Calculated properties

compound; symmetry; theory; states at the Fermi level [per eV per atom]
monoclinic GaZn4; #12; r2SCAN; 0.23
orthorhombic Ir2Ca3Ge3; #63; r2SCAN; 0.52
Sr2MgAu4Ga3; P-4m2; r2SCAN; 0.53
hexagonal Pt2Pd3La; #191; r2SCAN; 0.79
orthorhombic Sn4Cu4Ti3; #71; r2SCAN; 0.37
monoclinic NpTl3Li2Se6; #12; r²SCAN+rVV10; 0.33
monoclinic SnMnBiO6; #7; r²SCAN+U; 0.012
Rb7Au5H2; Immm; r2SCAN; 0.31
hexagonal Sc4SiN3; #194; r2SCAN; 0.14
trigonal SnRh3Mg2; #164; r2SCAN; 0.23
orthorhombic Zn3AuCu2; #65; r2SCAN; 0.25
rhombohedral Hg6NaF12; #148; r2SCAN; 0.077